Computed values

MnNi3O6 (space group P-1, no. 2), double counting: following, bands: r2scan, kelvin: 600, wavelength: 633 by r2SCAN+DMFT at 600 K with no U on the anions, paramagnetic, at long wavelengths => zero-frequency electronic refractive index n(0) within DMFT 3.56